DFT results

Crystal & Space group & Case & Method & Remark & Result \\
\hline
EuRu$_{2}$Si$_{2}$(101) & I4/mmm, No. 139 & top layer Eu, then Ru & r2SCAN meta-GGA & - & WF 2.6 eV \\
β-Cr$_{2}$N & - & -1.6% uniaxial strain along [0001] & rMS-RPBEl & - & D(E) averaged from about 0.2 eV below to about 0.2 eV above E$_{F}$ 0.986 states/eV per atom; ΔE vs. the undeformed cell 1.248 meV atom⁻¹; applied uniaxial stress (σ > 0 for tension) -3.378 GPa \\
K3La(AsO4)2 & P21 & - & HSE06 hybrid DFT & - & computed band gap E$_{g}$ 6.0 eV \\
Hf$_{2}$Mo$_{3}$Ge$_{4}$ & P2$_{1}$/c, No. 14 & - & PET-OMAD-S (machine-learned potential) & - & VRH shear modulus G 73.41 GPa; VRH Young's modulus 192.7 GPa; Poisson's ratio from the Hill-averaged bulk and shear moduli 0.312; longitudinal sound speed in the polycrystalline material 5.018 km s⁻¹; transverse sound velocity v$_{t}$ of the polycrystalline aggregate 2.622 km s⁻¹; Debye temperature (elastic) 345.4 K \\
CaGeF6 & R-3 & electrons & r2SCAN + SOC & - & maximum S²σ/τ at 300 K 3.4 ×10¹⁰ W/(m K² s); maximum S²σ/τ at 600 K 9.3 ×10¹⁰ W/(m K² s); maximum S²σ/τ at 900 K 16 ×10¹⁰ W/(m K² s) \\
cubic TmAu (111) on a pyrite-type RuSe$_{2}$ (100) substrate & - & - & r2SCAN+rVV10 & this method failed a lab check: work of separation & work of separation W$_{sep}$ 2.71 J/m2 \\
Rb$_{2}$KYCl$_{6}$ & P2$_{1}$/c, No. 14 & - & r2SCAN+rVV10 & - & energy above the ground-state hull 9 meV atom⁻¹; cohesion energy 3.99 eV atom⁻¹; ρ 2.67 g/cm³ \\
Y$_{3}$Mg$_{3}$IrPd$_{2}$ & P-62m, No. 189 & - & r2SCAN meta-GGA & - & real part of the dielectric function at 633 nm -9.5; Im(ε) at 633 nm 15 \\
ordered BeSnAs$_{1.5}$P$_{0.5}$ & C2, No. 5 & As$_\text{P}$ defect, in the growth that favours it most & r2SCAN with HSE06 band edges & - & defect formation energy at mid-gap -0.03 eV \\
CaPtZn$_{2}$(011) & Pnma, No. 62 & - & r2SCAN meta-GGA & - & ΔE$_{ads}$ of undissociated CH$_{4}$ at the r²SCAN level -0.18 eV \\
PbSbO$_{2}$I(110) & P2$_{1}$/m, No. 11 & 11.0 Å film & PBEsol+D3(BJ) & doubtful: it includes the strain energy of another functional's geometry & surface formation energy 0.7 J/m2 \\
TiRh$_{5}$ & Cmmm, No. 65 & - & r2SCAN meta-GGA & - & volume 14 Å³/atom \\